formula & symmetry & functional & remark & result \\
\hline
Sc2AlN3 & I4/mmm & LDA & - & unit-cell volume (12 atoms) 121.7 Å³ \\
CsRbSnCl6 & F-43m & PBEsol & - & unit-cell volume (36 atoms) 1073 Å³ \\
Bi$_{3}$(TeO$_{6}$)(BO$_{3}$) & P6$_{3}$ & optB88-vdW & - & unit-cell volume (Z = 2) 397.3 Å³; volume per atom 14.19 Å³ \\
Cu$_{4}$P$_{2}$O$_{9}$ & Pnma & PBEsol & doubtful & unit-cell volume 680.5 Å³; number of formula units Z 4; volume per atom 11.34 Å³ \\
BaPdHgIn & R3m & PET-MAD-S 1.6 (machine-learned potential) & - & unit-cell volume (hexagonal axes) 346.3 Å³; number of atoms in the cell 12; volume per atom 28.86 Å³ \\
SiH$_{4}$ & I$\bar{4}$3m & rVV10 & doubtful: two programs disagree under rVV10 & unit-cell volume 127.1 Å³; number of formula units Z 2 \\
In$_{2}$GaNAs$_{2}$ & P3m1 & r2SCAN & - & unit-cell volume 131.6 Å³; number of formula units Z 1 \\
BaHfS$_{3}$ & P3m1 & PET-MAD-S 1.6 (machine-learned potential) & - & unit-cell volume 126.2 Å³; number of atoms in the cell 5 \\
Mg$_{26}$Cd$_{9}$SnTe$_{36}$ & P$\bar{4}$m2 & HSEsol & - & unit-cell volume 2415 Å³; number of formula units Z 1; volume per atom 33.54 Å³ \\
In$_{7}$Sb & P$\bar{6}$m2 & PBEsol & - & unit-cell volume (8 atoms) 205.0 Å³; volume per atom 25.63 Å³ \\
TaNb$_{2}$WO$_{8}$ & Cmm2 & SevenNet-0 (machine-learned potential) & doubtful: it relaxed to a cell whose proportions differ from the given one's by over 8% & unit-cell volume 298.2 Å³; number of atoms in the cell 24; volume per atom 12.43 Å³ \\
Ba$_{3}$Zr$_{2}$SnO$_{9}$ & Cmmm & PBE & - & unit-cell volume 447.4 Å³; number of atoms in the cell 30; volume per atom 14.91 Å³ \\